compound  symmetry  method  result
FePd2Pt  Fmmm  EAM (force field)  unit-cell volume (Z = 8) 441.6 Å³
tetragonal LuScCuGa  P4/nmm  GGA-PBEsol  unit-cell volume (8 atoms) 147.7 Å³
trigonal MgCu2ZnO4  P3m1  GGA-PBE  unit-cell volume (8 atoms) 96.50 Å³
orthorhombic Ta2NbP  Cmcm  r²SCAN  unit-cell volume (16 atoms) 262.6 Å³
orthorhombic Ti2CoNiSi2  Pmc2_1  GGA-PBEsol  unit-cell volume 152.6 Å³; number of formula units Z 2
tetragonal GdCu2O4  I4_1/a  r²SCAN  unit-cell volume (28 atoms) 311.0 Å³
tetragonal Sr2Pd4InGa3  P-4m2  r²SCAN  unit-cell volume 207.4 Å³; number of formula units Z 1; volume per atom 20.74 Å³
orthorhombic Ba3SSe2  Immm  HSE  unit-cell volume 422.7 Å³; number of atoms in the cell 12
tetragonal ZrTi2N3  I4/mmm  PET-OMAD-S (machine-learned potential)  unit-cell volume 123.0 Å³; number of atoms in the cell 12; volume per atom 10.25 Å³
InB3N2P2  Imm2  PBE+D3(BJ)  unit-cell volume 228.6 Å³; number of formula units Z 2; volume per atom 14.29 Å³
orthorhombic Ga2Al3P3Bi2  Imm2  PET-OMAD-S (machine-learned potential)  unit-cell volume (Z = 2) 482.7 Å³; volume per atom 24.14 Å³
zinc-blende strontium oxide  -  r2SCAN+D3(BJ)  unit-cell volume (8 atoms) 172.3 Å³
monoclinic BaSb2  P2_1/m  r2SCAN+rVV10  unit-cell volume 212.2 Å³; number of formula units Z 2
Sr2CN2F2  P-3m1  HSE  unit-cell volume (Z = 1) 118.4 Å³
bcc barium  -  PET-OMAD-S (machine-learned potential)  unit-cell volume (2 atoms) 116.8 Å³
trigonal Mg2SiS4  P-3m1  MACE-MPA-0 (machine-learned potential)  unit-cell volume (14 atoms) 285.5 Å³; volume per atom 20.39 Å³
hexagonal aluminum monosulfide  P6_3/mmc  r²SCAN  unit-cell volume 181.8 Å³; number of formula units Z 4
monoclinic BiSbO2I2  Cm  r²SCAN  unit-cell volume 313.3 Å³; number of atoms in the cell 12
rhombohedral In2Al5N4  R3m  r²SCAN  unit-cell volume (hexagonal axes, Z = 3) 464.0 Å³
orthorhombic Nb3VCN3  Pmm2  PET-OMAD-S (machine-learned potential)  unit-cell volume (Z = 1) 81.67 Å³
monoclinic KPS  P2_1/m  SevenNet-0 (machine-learned potential)  unit-cell volume (Z = 2) 174.8 Å³
tetragonal lanthanum niobate  P-4m2  MACE-MPA-0 (machine-learned potential)  unit-cell volume (6 atoms) 76.52 Å³; volume per atom 12.75 Å³
indium nitride  -  GGA-PBE  unit-cell volume 63.91 Å³; number of atoms in the cell 4
orthorhombic magnesium metagermanate  Pmma  r2SCAN+D3(BJ)  unit-cell volume (10 atoms) 111.1 Å³
triclinic Cs4MnS4  P-1  r²SCAN  unit-cell volume 648.5 Å³; number of formula units Z 2
rhombohedral strontium uranate  -  r2SCAN+D3(BJ)-ATM  unit-cell volume (hexagonal axes) 245.4 Å³; number of formula units Z 3; volume per atom 13.64 Å³
trigonal SrPbCu2As2  P-3m1  rMS-RPBEl  unit-cell volume (6 atoms) 132.5 Å³; volume per atom 22.09 Å³
tetragonal Cu2MnSnTe4  I-42m  r2SCAN+rVV10  unit-cell volume (Z = 2) 462.2 Å³; volume per atom 28.89 Å³
Al4PN3  P-43m  GGA-PBEsol  unit-cell volume (8 atoms) 101.0 Å³
monoclinic BaMo2O6  C2/m  GGA-PBEsol  unit-cell volume (Z = 2) 266.5 Å³; volume per atom 14.80 Å³
trigonal NbW3Se6Te2  P3m1  r2SCAN+D3(BJ)  unit-cell volume 264.6 Å³; number of atoms in the cell 12
Zr2Pt7Au  C2/m  r²SCAN  unit-cell volume (Z = 8) 1304 Å³; volume per atom 16.30 Å³